Computed values

evGW@r2SCAN run on K3GeSe3 [C2/m], ε_biax = -2.4% in the (010) plane finished: computed direct gap Eg,dir = 4.205 eV
HISS run on COTe [R3m], P = 0.5 GPa finished: computed direct gap Eg,dir = 4.221 eV, hole effective mass (harmonic mean over directions) = 1.336 m_0
GW (G0W0@HSE06) run on In2Ga2AlP5 [R3m] finished: computed direct gap Eg,dir = 2.074 eV
PBE0 run on CoPS [P21/c] finished: computed direct gap Eg,dir = 2.439 eV, median ħω of optical transitions = 5.103 eV